| Compound | Symmetry | System | Theory | Remark | Result |
|---|---|---|---|---|---|
| La₃PdZn | C2/m | - | r²SCAN | - | imaginary part of the interband dielectric function at 3 eV 8.9; imaginary part of the interband dielectric function at 5 eV 6.5 |
| CaNPSr₂ | P4/mmm | electron carriers | r2SCAN + SOC | The undoped crystal's own electrons and holes change the coefficient by 10 μV/K or more up to 10¹⁸ per cm³ at 900 K, and the second set's often at heavier doping and lower temperature too. Those values hang on the gap, and on giving electrons and holes the same relaxation time. r2SCAN usually makes a gap too narrow. HSE06 gives these bands a gap of 1.06 eV | (PF/τ)_max (300 K, abs(S) ≥ 100 μV/K) 1.9 ×10¹⁰ W/(m K² s); (PF/τ)_max (600 K, abs(S) ≥ 100 μV/K) 8.7 ×10¹⁰ W/(m K² s); (PF/τ)_max (900 K, abs(S) ≥ 100 μV/K) 24 ×10¹⁰ W/(m K² s) |
| wurtzite OZn | - | vacancy-mediated F diffusion on the O sublattice, 3+ charge state | r²SCAN | The guest and the vacancy have formal charges of one sign, so they may repel, and be kept together only by the definition; The lowest form's or the saddle's largest moves, in the smaller cell and then in HSE06, add up to over 0.8 Å, so HSE06's value is less sure; this method missed its lab check | E_mig (within the (0 0 1) plane) 1.28 eV |
| Br₂Cl₄Tl₂V | C2/m | - | r2SCAN+U+rVV10 shifted to the HSE06 gap | - | calculated absorption onset energy minus bandgap 0.29 eV; direct absorption onset at α = 10 μm⁻¹ 2.14 eV; direct-transition absorption coefficient α(589 nm) 7.9 per μm; ideal solar conversion efficiency of a 0.5 micron thick PV cell without phonon-assisted absorption 21.9 % |
| K₃O₆PaSr₂ | C2/m | - | r²SCAN | - | Vzz at the Sr nucleus 8.08 ×10²¹ V/m²; EFG asymmetry parameter η at the Sr site 0.02; Sr NQCC (absolute value) 59.6 MHz; highest Sr NQR frequency 9.93 MHz; Vzz at the Pa nucleus 26.2 ×10²¹ V/m²; EFG asymmetry parameter η at the Pa site 0.05 |
| MgS₂ | Pa3̄ | electron carriers | HSE06 + SOC | - | S (300 K, doping 1e+18 cm⁻³) -641 μV K⁻¹; S (300 K, doping 1e+19 cm⁻³) -443 μV K⁻¹; S (300 K, doping 1e+20 cm⁻³) -250 μV K⁻¹; S (300 K, doping 1e+21 cm⁻³) -97 μV K⁻¹ |
| Mg2Ag3Al2 | C2/m | - | r²SCAN | - | modulus of rigidity (G) 29.4 GPa; elastic modulus (E) 78.2 GPa; Poisson's ratio 0.33; crystallographic density Dx 5.80 g cm⁻³; bulk modulus 76.6 GPa; AU 1.3 |
| Cl₅LiRbU | C2/c | - | r2SCAN+U | - | Vzz at the Rb nucleus 4.77 ×10²¹ V/m²; EFG asymmetry parameter η at the Rb site 0.06; Rb NQCC (absolute value) 15.4 MHz; highest Rb NQR frequency 7.70 MHz; Vzz at the Li nucleus 0.027 ×10²¹ V/m²; EFG asymmetry parameter η at the Li site 0.66 |
| BiGa₂La₆ | Immm | - | r²SCAN | - | Fermi-level density of states 0.77 per eV per atom |
| IrSbSm | Pnma | (101) surface plane | r²SCAN | - | surface energy 1.1 J m⁻² |
| EuMoO4 | I41/a | - | r²SCAN | - | Eu atomic magnetic moment μ(Eu) 6.57 Bohr magnetons; Mo atomic magnetic moment μ(Mo) 0.13 Bohr magnetons |
| ZrTi2Te | Cmcm | - | r²SCAN | - | atomic volume 20 Å³ per atom |